{"formula": "copper tin arsenide (CuSn₃As₅)", "sg": "Cm, #8", "xc": "r2SCAN+rVV10", "conventional cell volume [Å³]": 1376, "number of formula units Z": 6}
{"formula": "SnGe₂Se₃", "sg": "I4/mmm, #139", "xc": "SevenNet-l3i5 (machine-learned potential)", "volume of the conventional unit cell (12 atoms) [Å³]": 295.7}